## MnFe3O5 [Cmcm], at 300 K
r²SCAN+U results
κ_ph: 5.2 W/m·K
lattice thermal conductivity κ_l in the absence of isotopic disorder: 5.2 W/m·K
κ_ph with boundary scattering for 100 nm grains: 4.1 W/m·K
lattice thermal diffusivity (D_lat): 1.6 mm²/s
isochoric heat capacity Cv: 3.27 MJ/(m³ K)
C_v-weighted anharmonic phonon linewidth as % of frequency: 3.3